DFT results

According to r2SCAN, Reuss's bound at 300 K, B31 RhSi has a r2SCAN-calculated K_Reuss at 300 K of 191.1 GPa.
At the r2SCAN, Reuss's bound at 300 K level, the Cu-Cd-Zn compound Cu3Cd2Zn [P63/mmc, #194] shows a r2SCAN-calculated K_Reuss at 300 K of 102.1 GPa.
According to r2SCAN, Reuss's bound at 300 K, the Pd-Cu compound Pd3Cu13 [Amm2, #38] has a r2SCAN-calculated K_Reuss at 300 K of 156.3 GPa.